DFT results

compound, symmetry, theory, result
Rb3Mo2Br9, R3m, r2SCAN, unit cell volume (hexagonal axes) 1367 Å³; number of atoms in the cell 42
CaMgOS, R3m, PBEsol, "unit cell volume (hexagonal axes, 12 atoms) 185.5 Å³"
HgPb₂Sn₂Te₅, R3m, SevenNet-0 (machine-learned potential), "unit cell volume (hexagonal axes, 30 atoms) 992.5 Å³"
α-NaFeO2-type KBiS₂, -, PBEsol, "unit cell volume (hexagonal axes, Z = 3) 318.8 Å³"
SrCoB, P4/nmm, r²SCAN+rVV10, unit cell volume 115.0 Å³; number of formula units Z 2
Ga₂AlBP₄, P3m1, r2SCAN, unit cell volume (Z = 1) 145.6 Å³
BiSbS₃, C2/m, PBEsol, unit cell volume (20 atoms) 478.3 Å³
zinc-blende HgS, -, PW91, unit cell volume (Z = 4) 216.6 Å³
Hf2Sn2PtS10, P3m1, LDA, unit cell volume 307.3 Å³; number of formula units Z 1
YNiCoO₄, P1̄, r²SCAN+U, unit cell volume 304.6 Å³; number of atoms in the cell 28
Ge₅S₄Se, R3̄m, r2SCAN, unit cell volume (hexagonal axes) 603.8 Å³; number of formula units Z 3
RbMgRhCl₆, P312, HSE06, unit cell volume (Z = 1) 257.2 Å³
CuAlSSe, R3m, PBE, "unit cell volume (hexagonal axes, Z = 3) 251.5 Å³"
NbON, Fdd2, r2SCAN, unit cell volume 518.9 Å³; number of formula units Z 16
Pb3Te2At2, C2/m, r²SCAN+rVV10, unit cell volume (14 atoms) 553.0 Å³; volume per atom 39.50 Å³
Co2AsPO8, P-1, vdW-DF3-opt1, unit cell volume (12 atoms) 119.9 Å³; volume per atom 9.996 Å³
Be₁₉SiO₂N₁₀, P6₃/mmc, r2SCAN, unit cell volume (Z = 2) 458.9 Å³
AsPO₄, P2₁, HSE06, unit cell volume (Z = 2) 161.0 Å³
Cd₃Zn₁₃O₂S₁₄, P4̄m2, r2SCAN, unit cell volume 621.8 Å³; number of formula units Z 1
CrSBr, Pmmn, rev-vdW-DF2, unit cell volume (6 atoms) 132.3 Å³; volume per atom 22.04 Å³
Rb₂PbSnBr₆, P4/mmm, PBE, unit cell volume (10 atoms) 415.3 Å³; volume per atom 41.53 Å³
LaNbO₄, Cmc2₁, r²SCAN+rVV10, unit cell volume (24 atoms) 324.2 Å³
RbCd(NO2)3, C2, r2SCAN, unit cell volume (Z = 2) 367.4 Å³; volume per atom 16.70 Å³
Mn₆IrNiN₂, P4/mmm, MACE-MPA-0 (machine-learned potential), unit cell volume 109.4 Å³; number of atoms in the cell 10